Calculated properties

| Crystal | Symmetry | Functional | Remark | Highest polar longitudinal frequency [cm-1] |
|---|---|---|---|---|
| delafossite silver indium oxide | R-3m | r²SCAN | - | 641 |
| clinopyroxene zinc metasilicate | - | r²SCAN | - | 1125 |
| AlSe | P-6m2 | r²SCAN and r²SCAN+rVV10 | - | 350 |
| chalcopyrite SnBeP2 | - | r²SCAN | - | 590 |
| Sb2S3 | P-1 | r²SCAN and r²SCAN+rVV10 | - | 351 |
| KFe(SO4)2·H2O | P21/m | r²SCAN+U and HSE06 | - | 3574 |
| Ca2ZrTiSi2O10 | P-1 | r²SCAN | - | 1029 |
| NbTiF6 | I4/mmm | r²SCAN+U and HSE06 | has imaginary modes | 678 |